Crystal  Symmetry  Theory  Remark  Result
TaV<sub>2</sub>Si<sub>6</sub>  C222, #21  DFT (r2SCAN)  -  volume of the conventional unit cell (18 atoms) 238.0 Å³
Eu<sub>2</sub>Pd<sub>4</sub>AsP<sub>3</sub>  Amm2, #38  DFT (r2SCAN)  -  volume of the conventional unit cell 353.5 Å³; number of formula units Z 2
half-Heusler LiInSn  -  MACE-MPA-0 (machine-learned potential)  -  volume of the conventional unit cell 310.2 Å³; number of atoms in the cell 12; volume per atom 25.85 Å³
LaCrSi<sub>2</sub>  Cmcm, #63  HSE12s  not the ground state; doubtful  volume of the conventional unit cell (16 atoms) 330.5 Å³
Sr<sub>4</sub>CoPd<sub>4</sub>P<sub>5</sub>  Cmcm, #63  DFT-PBE  -  volume of the conventional unit cell (56 atoms) 1130 Å³
CrNbO<sub>4</sub>  Cmmm, #65  PET-OMat-S (machine-learned potential)  -  volume of the conventional unit cell 136.7 Å³; number of formula units Z 2
Ca<sub>2</sub>NCl  R-3m, #166  DFT-PBEsol  -  volume of the conventional unit cell (hexagonal axes, Z = 3) 221.5 Å³; volume per atom 18.45 Å³
Ba<sub>2</sub>PtIrSb<sub>2</sub>  P-6m2, #187  WC  -  volume of the conventional unit cell 172.1 Å³; number of atoms in the cell 6
LaEuScZrO<sub>6</sub>  Pc, #7  DFT (r2SCAN)  -  volume of the conventional unit cell 270.6 Å³; number of atoms in the cell 20
TlAlPAs  Cc, #9  MACE-MPA-0 (machine-learned potential)  -  volume of the conventional unit cell 406.3 Å³; number of formula units Z 4
GeSi<sub>2</sub>O<sub>6</sub>  C2/c, #15  DFT (r2SCAN)  -  volume of the conventional unit cell (36 atoms) 461.5 Å³
Zr2Fe3Si4  Cmce  DFT (r2SCAN)  -  volume of the conventional unit cell 497.9 Å³; number of atoms in the cell 36; volume per atom 13.83 Å³
Os2Te3Se  R-3  DFT (r2SCAN)  -  volume of the conventional unit cell (hexagonal axes) 766.8 Å³; number of formula units Z 6
ε-Fe<sub>3</sub>Ge  -  SevenNet-0 (machine-learned potential)  -  volume of the conventional unit cell (8 atoms) 96.17 Å³
Ir2Te2BrCl  Pmm2  r²SCAN+rVV10  -  volume of the conventional unit cell 146.6 Å³; number of atoms in the cell 6
RhInSn  Ima2, #46  DFT (r2SCAN)  -  volume of the conventional unit cell 237.1 Å³; number of formula units Z 4; volume per atom 19.76 Å³
BaSr<sub>2</sub>Y  P4/mmm, #123  DFT-PBEsol  -  volume of the conventional unit cell 184.9 Å³; number of atoms in the cell 4
LiAlSi<sub>2</sub>N<sub>4</sub>  P1, #1  DFT-PBE  -  volume of the conventional unit cell 158.4 Å³; number of atoms in the cell 16
AlSi<sub>8</sub>As  R3m, #160  r²SCAN+rVV10  -  volume of the conventional unit cell (hexagonal axes, Z = 6) 1237 Å³
CsCdAs  P4/nmm, #129  r²SCAN+rVV10  -  volume of the conventional unit cell (6 atoms) 185.1 Å³
Sn<sub>4</sub>SSe<sub>3</sub>  Pm, #6  r²SCAN+rVV10  -  volume of the conventional unit cell 213.6 Å³; number of formula units Z 1; volume per atom 26.71 Å³
BaSrNb<sub>2</sub>O<sub>7</sub>  Cmc2<sub>1</sub>, #36  DFT (r2SCAN)  -  volume of the conventional unit cell 634.5 Å³; number of formula units Z 4
Zn<sub>4</sub>Se<sub>2</sub>STe  Pm, #6  BEEF-vdW  doubtful: it relaxed to a cell whose proportions differ from the given one's by over 8%  volume of the conventional unit cell 211.0 Å³; number of formula units Z 1; volume per atom 26.37 Å³
ZnMnCrTe<sub>3</sub>  P1, #1  r²SCAN+rVV10  -  volume of the conventional unit cell (Z = 1) 149.3 Å³